Simulation summary

| Crystal | Symmetry | Method | Result |
|---|---|---|---|
| antifluorite K2Se | - | PW91 | unit-cell volume (12 atoms) 453.6 Å³ |
| Pr3Pt2 | R-3 | r2SCAN meta-GGA | unit cell volume (hexagonal axes) 1219 Å³; number of formula units Z 9 |
| Pb2MoWO8 | I-4 | PET-OMat-S (machine-learned potential) | volume of the conventional unit cell 375.4 Å³; number of atoms in the cell 24 |
| KCa2BiO5 | Immm | r2SCAN+D4 | cell volume 276.0 Å³; number of atoms in the cell 18 |
| HfZrTi6N8 | Fmmm | GFN1-xTB (tight binding) | unit cell volume (64 atoms) 600.3 Å³; volume per atom 9.379 Å³ |
| SrCaAu2Ga2 | P-3m1 | HSE06 hybrid DFT | volume of the unit cell (6 atoms) 140.6 Å³ |
| CsCu2BiCl6 | R-3 | SevenNet-0 (machine-learned potential) | cell volume (hexagonal axes) 1021 Å³; number of formula units Z 3 |
| CuAlCl4 | Cmmm | PBE+D3(BJ) | conventional cell volume (Z = 2) 245.5 Å³ |
| Ni3B | Pnma | r2SCAN+rVV10 | unit-cell volume (16 atoms) 145.1 Å³; volume per atom 9.070 Å³ |
| MnHfF6 | Fm-3m | GGA-PBE | volume of the unit cell 567.9 Å³; number of atoms in the cell 32 |
| YScPdAu | Amm2 | r2SCAN meta-GGA | cell volume (8 atoms) 170.1 Å³ |
| CsGa3Zr3Te3 | Immm | r2SCAN+rVV10 | unit cell volume (Z = 4) 1089 Å³; volume per atom 27.23 Å³ |
| PdPtCu4Zn6 | I4/mmm | PET-OMat-S (machine-learned potential) | cell volume 324.6 Å³; number of formula units Z 2 |
| NaGa2(N3)N2 | Cmc2_1 | r2SCAN meta-GGA | volume of the unit cell 1167 Å³; number of atoms in the cell 96 |
| Mg2Pb2SnS5 | R3m | GGA-PBEsol | cell volume (hexagonal axes, 30 atoms) 661.5 Å³ |
| K2CuBr2Cl | Cmcm | r2SCAN+rVV10 | volume of the unit cell 731.5 Å³; number of formula units Z 4 |
| MoCo2NiAl2 | I4mm | GGA-PBEsol | unit-cell volume 283.1 Å³; number of formula units Z 4 |
| Ir2PbGe | Pmc2_1 | GGA-PBEsol | unit cell volume 145.3 Å³; number of formula units Z 2 |
| BaPdSb2 | Cmcm | HISS | unit cell volume 446.5 Å³; number of formula units Z 4 |
| SrMg2Si2 | I4/mmm | r2SCANh | unit-cell volume 224.8 Å³; number of formula units Z 2 |
| Ti3Mo2WGe2Si | Amm2 | TPSS | cell volume (18 atoms) 275.8 Å³ |
| Ag3AsSSe3 | Cm | PET-OMat-S (machine-learned potential) | unit cell volume (16 atoms) 412.9 Å³ |
| Mg2C | Fm-3m | GGA-PBEsol | cell volume V 159.3 Å³; number of formula units Z 4 |
| SrMg2Ni | Cmcm | r2SCAN meta-GGA | cell volume (Z = 4) 386.6 Å³; volume per atom 24.16 Å³ |